r²SCAN run on Ba7Rh(BO3)6 (space group R-3) finished: elastic constant (C15) = 1.8 GPa